| compound | symmetry | theory | DOS near E_F (about ±0.4 eV) [states/eV per atom] |
|---|---|---|---|
| Ba3Au3In6SiGe2 | Fmm2 | SOGGA | 0.364 |